First-principles data

Li2Rh4ZnGa (R-3m)
functional: r2SCAN
density: 9.08 g/cm³
cohesive energy: 4.03 eV/atom
states at Fermi level: 0.83 per eV per atom

monoclinic CsPO$_{3}$ (caesium metaphosphate) (P2$_{1}$/c)
functional: r²SCAN+rVV10
density: 3.68 g/cm³
cohesive energy: 5.05 eV/atom

hexagonal MnO (manganous oxide) (P6$_{3}$/mmc)
functional: r2SCAN
density: 5.47 g/cm³
energy above competing phases: 50 meV/atom
cohesive energy: 4.89 eV/atom
lab value: MnO (Fm-3m): density = 5.39 g/cm³ (single crystal, 298 K); MnO (rock-salt, Fm-3m): cohesive energy = 4.75 eV per atom

K3TiS4 (Pmm2)
functional: r²SCAN+rVV10
density: 2.25 g/cm³
energy above competing phases: 30 meV/atom
cohesive energy: 3.96 eV/atom

orthorhombic ThFe$_{2}$Be$_{2}$ (Fmmm)
functional: r2SCAN
density: 8.15 g/cm³
cohesive energy: 4.46 eV/atom
states at Fermi level: 0.661 per eV per atom

orthorhombic U$_{2}$ReB$_{6}$ (Pbam)
functional: r2SCAN
density: 12.48 g/cm³
energy above competing phases: -20 meV/atom
cohesive energy: 6.78 eV/atom
states at Fermi level: 0.45 per eV per atom

tetragonal TiBeP (P4/nmm)
functional: r2SCAN
density: 4.02 g/cm³
energy above competing phases: 190 meV/atom
cohesive energy: 4.65 eV/atom
states at Fermi level: 0.53 per eV per atom

tetragonal NaZnP (P4/nmm)
functional: r2SCAN
density: 3.56 g/cm³
energy above competing phases: 21 meV/atom
cohesive energy: 2.51 eV/atom